Crystal; System; Functional; Remark; Polaron self-trapping energy [eV]
orthorhombic AgInS2; excess electron self-trapped as a small polaron; r²SCAN; no self-trapped carrier was found; 0.00